Task: estimate the DFT (PBEsol) result for InHgO in Cmme.
Answer: DOS within ~0.2 eV of EF 0.344 states/eV per atom